We ran r2SCAN on Ta₂NbMo₅ in I4/mmm, No. 139 and found that its ΔE_hull is 16 meV per atom, its atomization energy per atom is 6.47 eV per atom, its density of states at the Fermi level is 0.50 per eV per atom, its γ_bare is 9.52 mJ/(mol K²), its density ρ is 11.84 g/cc and its DFT+SOC formation energy is -0.158 eV per atom. We ran r2SCAN on HoV₆Sn₆ in P6/mmm, No. 191 (remark: 4f levels left out) and found that its ΔE_hull is 2 meV per atom, its density of states at the Fermi level is 0.30 per eV per atom, its γ_bare is 9.4 mJ/(mol K²), its density ρ is 8.23 g/cc and its DFT+SOC formation energy is -0.258 eV per atom. We ran r2SCAN on Nb₂NiZn₃ in P6₃/mmc, No. 194 and found that its ΔE_hull is 35 meV per atom, its atomization energy per atom is 3.86 eV per atom, its density of states at the Fermi level is 0.67 per eV per atom, its γ_bare is 9.42 mJ/(mol K²) and its density ρ is 8.59 g/cc. We ran r2SCAN on CoAl12 in Im-3 and found that its ΔE_hull is 67 meV per atom, its atomization energy per atom is 3.73 eV per atom, its density of states at the Fermi level is 0.40 per eV per atom, its γ_bare is 12.2 mJ/(mol K²) and its density ρ is 3.12 g/cc. Experiment gives TaCo3 (Pm-3m) a density of 12.25 g/cm³ (α, Cu3Au type, X-ray density, metastable phase, X-ray diffraction). We ran r2SCAN on L12 TaCo3 in Pm-3m and found that its ΔE_hull is 28 meV per atom, its density of states at the Fermi level is 0.67 per eV per atom, its γ_bare is 6.32 mJ/(mol K²), its density ρ is 12.54 g/cc and its DFT+SOC formation energy is -0.082 eV per atom. We ran r2SCAN on Ca₂PdP₃ in P2₁/c, No. 14 and found that its ΔE_hull is 59 meV per atom, its atomization energy per atom is 4.08 eV per atom, its density of states at the Fermi level is 0.36 per eV per atom, its γ_bare is 5.10 mJ/(mol K²) and its density ρ is 3.84 g/cc. When Ba₆CuAu in P3̄1c, No. 163 is calculated with r2SCAN, the ΔE_hull is 17 meV per atom, the atomization energy per atom is 2.65 eV per atom, the density of states at the Fermi level is 0.72 per eV per atom, the γ_bare is 13.68 mJ/(mol K²), the density ρ is 4.23 g/cc and the DFT+SOC formation energy is -0.209 eV per atom. We ran r2SCAN on Mg₄AuIn₃ in P4/mmm, No. 123 and found that its ΔE_hull is 15 meV per atom, its atomization energy per atom is 2.44 eV per atom, its density of states at the Fermi level is 0.37 per eV per atom, its γ_bare is 7.04 mJ/(mol K²), its density ρ is 6.17 g/cc and its DFT+SOC formation energy is -0.258 eV per atom. We ran r2SCAN on Y₆Ga₂O in P2₁/c, No. 14 and found that its ΔE_hull is 50 meV per atom, its atomization energy per atom is 4.72 eV per atom, its density of states at the Fermi level is 0.41 per eV per atom, its γ_bare is 8.82 mJ/(mol K²) and its density ρ is 5.10 g/cc. When Ni₄Ga₃Al in R3, No. 146 is calculated with r2SCAN, the ΔE_hull is 13 meV per atom, the atomization energy per atom is 4.30 eV per atom, the density of states at the Fermi level is 0.32 per eV per atom, the γ_bare is 6.08 mJ/(mol K²) and the density ρ is 8.04 g/cc. When SrNiO3 in Pm-3m is calculated with r2SCAN+U, the ΔE_hull is 147 meV per atom, the density of states at the Fermi level is 0.48 per eV per atom, the γ_bare is 5.70 mJ/(mol K²) and the density ρ is 5.73 g/cc. We ran r2SCAN+rVV10 on AgInBi in F4̄3m, No. 216 and found that its ΔE_hull is 110 meV per atom, its atomization energy per atom is 2.72 eV per atom, its density of states at the Fermi level is 0.47 per eV per atom, its γ_bare is 3.33 mJ/(mol K²), its density ρ is 9.06 g/cc and its DFT+SOC formation energy is 0.061 eV per atom. We ran r2SCAN+rVV10 on Sr₂RhAs₂ in C2/m, No. 12 and found that its ΔE_hull is 106 meV per atom, its atomization energy per atom is 4.19 eV per atom, its density of states at the Fermi level is 0.53 per eV per atom, its γ_bare is 6.20 mJ/(mol K²) and its density ρ is 5.78 g/cc. When Bi₃SnSe₆ in P2₁/m, No. 11 is calculated with r2SCAN+rVV10, the ΔE_hull is 79 meV per atom, the atomization energy per atom is 3.10 eV per atom, the density of states at the Fermi level is 0.30 per eV per atom, the γ_bare is 7.1 mJ/(mol K²), the density ρ is 6.95 g/cc and the DFT+SOC formation energy is -0.286 eV per atom. We ran r2SCAN on Nb₄Mn₅Al in P4/mmm, No. 123 and found that its ΔE_hull is 104 meV per atom, its atomization energy per atom is 4.57 eV per atom, its density of states at the Fermi level is 0.40 per eV per atom, its γ_bare is 9.4 mJ/(mol K²) and its density ρ is 7.65 g/cc. We ran r2SCAN on PdAu3Ga3 in C2/m and found that its ΔE_hull is 94 meV per atom, its atomization energy per atom is 3.50 eV per atom, its density of states at the Fermi level is 0.24 per eV per atom, its γ_bare is 3.99 mJ/(mol K²), its density ρ is 11.76 g/cc and its DFT+SOC formation energy is -0.238 eV per atom. When BiHfSnO₆ in P4₂nm, No. 102 is calculated with r2SCAN, the ΔE_hull is 104 meV per atom, the atomization energy per atom is 5.38 eV per atom, the density of states at the Fermi level is 0.20 per eV per atom, the γ_bare is 4.32 mJ/(mol K²), the density ρ is 8.35 g/cc and the DFT+SOC formation energy is -2.103 eV per atom. When ScZr₂Zn₂ in P4/mbm, No. 127 is calculated with r2SCAN, the ΔE_hull is 75 meV per atom, the atomization energy per atom is 3.89 eV per atom, the density of states at the Fermi level is 0.97 per eV per atom, the γ_bare is 11.40 mJ/(mol K²) and the density ρ is 5.98 g/cc. When Sc₄AuAl₃ in P4/mmm, No. 123 is calculated with r2SCAN, the ΔE_hull is 30 meV per atom, the atomization energy per atom is 4.35 eV per atom, the density of states at the Fermi level is 0.56 per eV per atom, the γ_bare is 10.56 mJ/(mol K²), the density ρ is 4.92 g/cc and the DFT+SOC formation energy is -0.566 eV per atom. We ran r2SCAN on Ce₃Cu₄Sn₄ in Immm, No. 71 and found that its ΔE_hull is 0.0 meV per atom, its atomization energy per atom is 4.22 eV per atom, its density of states at the Fermi level is 0.37 per eV per atom, its γ_bare is 9.6 mJ/(mol K²), its density ρ is 7.84 g/cc and its DFT+SOC formation energy is -0.537 eV per atom. We ran r2SCAN on Zr₄Ni₃As₈ in P4̄m2, No. 115 and found that its ΔE_hull is 15 meV per atom, its atomization energy per atom is 4.82 eV per atom, its density of states at the Fermi level is 0.28 per eV per atom, its γ_bare is 10.1 mJ/(mol K²) and its density ρ is 7.40 g/cc. When SrPd₄B in Pnma, No. 62 is calculated with r2SCAN, the ΔE_hull is 0.0 meV per atom, the atomization energy per atom is 4.62 eV per atom, the density of states at the Fermi level is 0.27 per eV per atom, the γ_bare is 3.84 mJ/(mol K²) and the density ρ is 8.69 g/cc. We ran r2SCAN on CaPdAl₁₁ in C2/m, No. 12 and found that its ΔE_hull is 59 meV per atom, its atomization energy per atom is 3.72 eV per atom, its density of states at the Fermi level is 0.36 per eV per atom, its γ_bare is 11.0 mJ/(mol K²) and its density ρ is 3.29 g/cc. When Sc6GeTe2Se3 in C2/m is calculated with r2SCAN, the ΔE_hull is 36 meV per atom, the atomization energy per atom is 4.88 eV per atom, the density of states at the Fermi level is 0.49 per eV per atom, the γ_bare is 13.9 mJ/(mol K²), the density ρ is 5.19 g/cc and the DFT+SOC formation energy is -1.524 eV per atom.